DFT results

According to r2SCAN with HSE06 band edges, a H interstitial in brannerite-type MgV2O6 (in the growth limit that most favours this defect) has a formation energy with Fermi level in mid gap of -0.14 eV.
At the r2SCAN+rVV10 level, RbSb2S4 (space group #2) shows a band centre from the valence band top (filled shells, S 3p) of -2.71 eV.
According to r2SCAN meta-GGA, Sc6AsO12 (space group #148) has a field gradient Vzz (Sc) of -4.41 ×10²¹ V/m², a field gradient's asymmetry (Sc) of 0.35, a quadrupole coupling size (Sc) of 23.5 MHz, a highest NQR line (Sc) of 4.96 MHz, a field gradient Vzz (As) of 1.60 ×10²¹ V/m² and a field gradient's asymmetry (As) of 0.00.
According to r2SCAN meta-GGA, a Be interstitial in Ti5Ge4 (space group #62) has a binding energy of one added Be atom of -1.48 eV, a volume that one added Be atom takes up of 8.5 Å³ and a change of the cell's net moment with one Be atom added of 0.00 μB.
According to r2SCAN meta-GGA, PbBAsO5 (space group #144) has an electron mass (in the ab plane) of 0.87 m_e and an electron mass (along c) of 0.75 m_e.
At the r2SCAN meta-GGA level, Ag3PO4 (space group Pmn21) shows an elastic constant (C44) of 5.1 GPa, an elastic constant (C55) of 6.1 GPa and an elastic constant (C66) of 2.5 GPa.
At the r2SCAN + SOC level, Hg2Cd2ZnSe5 (space group #119) (remark: The undoped crystal's own electrons and holes change the coefficient by 10 μV/K or more up to 10¹⁹ per cm³ at 600 K and up to 10²⁰ at 900 K, and the second set's often at heavier doping and lower temperature too. Those values, of which some even have their sign reversed, hang on the gap, and on giving electrons and holes the same relaxation time. r2SCAN usually makes a gap too narrow. HSE06 gives these bands a gap of 0.68 eV) shows a undoped Seebeck coefficient (300 K) of -350 μV/K, a undoped Seebeck coefficient (600 K) of -186 μV/K and a undoped Seebeck coefficient (900 K) of -138 μV/K.
At the r2SCAN meta-GGA level, ZrNiIr2 (space group #123) shows an electrons per atom (filled shells, Zr 4d) of 3.1, a band centre from the Fermi level (filled shells, Zr 4d) of -3.35 eV, an electrons per atom (filled shells, Ni 3d) of 8.8, a band centre from the Fermi level (filled shells, Ni 3d) of -1.96 eV, an electrons per atom (filled shells, Ir 5d) of 8.0 and a band centre from the Fermi level (filled shells, Ir 5d) of -3.11 eV.
At the r2SCAN meta-GGA level, YCoGe (space group #62) shows a mean phonon frequency (Y) of 149 cm-1, a mean phonon frequency (Co) of 163 cm-1 and a mean phonon frequency (Ge) of 172 cm-1.
At the r2SCAN meta-GGA level, SrTm2O4 (space group #62) (temp. 600 K) shows a median speed (heat carriers along the worst direction) of 2.1 km/s and a median lifetime (heat carriers along the worst direction) of 9.1 ps.
According to r2SCAN meta-GGA, Ba3Mg2Au4Zn2 (space group #164) has a mean Bader charge (Ba) of 1.27 e, a mean Bader charge (Mg) of 1.41 e, a mean Bader charge (Au) of -1.63 e and a mean Bader charge (Zn) of -0.06 e.
At the optB86b-vdW level, PtPb2 (space group #225) shows a lowest optical phonon at the zone centre (negative if imaginary) of 92.33 cm⁻¹.
At the DFT (PBEsol) level, the (010) face of Cu2HgGeS3Te (space group #8) (7.9 Å thick) shows a surface electron affinity of 4.11 eV.
At the r2SCAN meta-GGA level, V12Co (space group #166) shows a site moments (Co) of 0.76 μB.
According to LC-ωPBE, Y3O4At (space group #123) has a median energy of the optical transitions of 14.47 eV.
According to r2SCAN+rVV10, monolayer MoTe2 on Rh(100) has a unrelaxed work of separation of 1.86 J/m², a spacing of 2.35 Å, a work function of the contact of 5.20 eV and a change of vacuum level on adding the sheet of -0.799 eV.
At the r2SCAN+U level, Cs2NiMnO4 (space group #3) shows a theoretical least direct gap of 0.77 eV.
At the r2SCAN meta-GGA level, YCuSi (space group #194) shows a mean Bader charge (Y) of 1.75 e, a mean Bader charge (Cu) of -0.65 e and a mean Bader charge (Si) of -1.09 e.
According to r2SCAN meta-GGA, YPd4 (space group #74) has a states at the Fermi level per eV per atom of its element (Y 4d) of 0.27 and a states at the Fermi level per eV per atom of its element (Pd 4d) of 0.45.
According to a dielectric-dependent hybrid + SOC, Pb0.5Ca0.5ZrO3/PbHfO3 on a (001) Pb0.5Ca0.5ZrO3 substrate has a hole barrier from the first layer into the second of 0.213 eV, a theoretical first layer's gap of 4.344 eV and a theoretical second layer's gap of 3.542 eV.
According to r2SCAN meta-GGA, RbCeON (space group #160) has a theoretical least direct gap of 2.01 eV.
At the r2SCAN meta-GGA level, Y4CuZn3 (space group P4/mmm) shows a nearest neighbours (Y–Cu) of 3.02 Å and a nearest neighbours (Y–Zn) of 3.07 Å.
According to r2SCAN meta-GGA, the (10-10) face of BaPt3Au2 (space group #191) (top layer half a plane of BaPt, then Au) has a surface energy of 1.25 J/m2.
According to r2SCAN meta-GGA, V3FeGa2 (space group #65) has a net magnetic moment of 0.00 μB/atom.